Calculated properties

Calculations on Ta₄AlB [P4/mcc] with r2SCAN meta-GGA yield a ħω_p of 3.74 eV, an rms electron group velocity at E_F of 4.34 ×10⁵ m/s, a product of electrical resistivity ρ and carrier mean free path λ of 15.9 ×10⁻¹⁶ Ω m², a min. plasma freq. of 2.97 eV, a maximum plasma frequency of 4.94 eV and a resistivity–mean free path product along the best axis of 9.78 ×10⁻¹⁶ Ω m².
With r²SCAN+U, we obtain for NiFeO(PO4) [Pnma] a per-axis rms displacement of Ni atoms from equilibrium at 298 K of 0.069 Å, a per-axis rms displacement of Fe atoms from equilibrium at 298 K of 0.070 Å, a per-axis rms displacement of P atoms from equilibrium at 298 K of 0.064 Å and a per-axis rms displacement of O atoms from equilibrium at 298 K of 0.086 Å.
With r²SCAN+U shifted to the HSE06 gap, we obtain for KLuNiO3 [Cmcm] a static refractive index n(0) of 1.84, an electronic part of the relative permittivity (ε_el) of 3.39, a real part of the complex refractive index at 589 nm of 1.89, a zero-frequency electronic birefringence Δn(0) of 0.148, a birefringence at 589 nm of 0.176 and a reciprocal dispersive power of 23.
Calculations on Cu₂CoBr₄ [I-42m] with HSE06 hybrid DFT yield a computed VBM–CBM gap of 2.76 eV.
Calculations on a (010) slab of FeTi₂Si₂ [C2/m] (5.6 Å film) with r2SCAN meta-GGA yield a total magnetic moment per atom of 0.46 μB per atom.
Calculations on K3OCl [Pnma] with r²SCAN+rVV10 yield a computed VBM–CBM gap of 1.48 eV.
With r2SCAN meta-GGA, we obtain for K₂ZnSb(SH)S₃ [P-1] an electron occupation of the 3p subshell per potassium atom of 6.0, a potassium 3p band centre (filled states only, valence band top at zero) of -12.98 eV, an electron occupation of the 3d subshell per zinc atom of 10, a zinc 3d band centre (filled states only, valence band top at zero) of -5.71 eV, an electron occupation of the 5s subshell per antimony atom of 1.7 and an antimony 5s band centre (filled states only, valence band top at zero) of -8.07 eV.
With r2SCAN meta-GGA, we obtain for ordered Ge₀.₂₅Si₀.₇₅O₂ [P3₂21] a minimum silicon–oxygen bond distance d_min of 1.61 Å and a minimum germanium–oxygen bond distance d_min of 1.73 Å.